DFT results

When Ca2CuGe3 (P6/mmm) is calculated with r²SCAN, the unscreened Drude ħω_p is 2.92 eV, the smallest principal value of unscreened ħω_p is 2.53 eV, the lowest volume plasmon energy Ep is 14.04 eV, the solar absorptance at zero transmittance is 56 % and the width of the hyperbolic frequency range is 0.00 eV.

When intermetallic FeCoIrGa (F4̄3m, no. 216) is calculated with r²SCAN, the unscreened Drude ħω_p is 5.32 eV, the solar absorptance at zero transmittance is 45 %, the T_lum (film thickness 10 nm) is 14 % and the average interband dielectric loss factor ε″ over the 800–2500 nm band is 9.7.

We ran r²SCAN on intermetallic Hf₂Cu₂Be₁₅ (R3̄m, no. 166) and found that its unscreened Drude ħω_p is 4.58 eV, its smallest principal value of unscreened ħω_p is 4.45 eV, its lowest volume plasmon energy Ep is 18.66 eV, its Q_LSP (−ε′/ε″) at 633 nm is 0.27, its solar absorptance at zero transmittance is 41 % and its T_lum (film thickness 10 nm) is 31 %.

When intermetallic CaPdGa₃ (Cmcm, no. 63) is calculated with r²SCAN, the unscreened Drude ħω_p is 4.21 eV, the smallest principal value of unscreened ħω_p is 3.88 eV, the lowest volume plasmon energy Ep is 12.90 eV, the Q_LSP (−ε′/ε″) at 633 nm is 0.15, the solar absorptance at zero transmittance is 39 % and the T_lum (film thickness 10 nm) is 23 %.

When Nb12Zn3Al (Pmmm) is calculated with r²SCAN, the unscreened Drude ħω_p is 3.75 eV, the smallest principal value of unscreened ħω_p is 3.60 eV, the lowest volume plasmon energy Ep is 18.96 eV, the Q_LSP (−ε′/ε″) at 633 nm is 0.25, the solar absorptance at zero transmittance is 34 % and the T_lum (film thickness 10 nm) is 19 %.

When Mn3Ni7Ge2 (I4/mmm) is calculated with r²SCAN, the unscreened Drude ħω_p is 4.36 eV, the smallest principal value of unscreened ħω_p is 3.89 eV, the lowest volume plasmon energy Ep is 17.22 eV, the Q_LSP (−ε′/ε″) at 633 nm is 0.02, the solar absorptance at zero transmittance is 39 % and the T_lum (film thickness 10 nm) is 22 %.

When Ni2PdSe4 (Fd-3m) is calculated with r²SCAN, the unscreened Drude ħω_p is 3.36 eV, the lowest volume plasmon energy Ep is 4.49 eV, the energy width of the transparent range above the plasmon is 0.00 eV, the Q_LSP (−ε′/ε″) at 633 nm is 0.32, the solar absorptance at zero transmittance is 41 % and the T_lum (film thickness 10 nm) is 31 %.

We ran r²SCAN on palladium rhodium telluride (Pd₃RhTe₂) (Ibam, no. 72) and found that its unscreened Drude ħω_p is 3.88 eV, its smallest principal value of unscreened ħω_p is 3.31 eV, its lowest volume plasmon energy Ep is 14.54 eV, its Q_LSP (−ε′/ε″) at 633 nm is 0.34, its solar absorptance at zero transmittance is 41 % and its T_lum (film thickness 10 nm) is 32 %.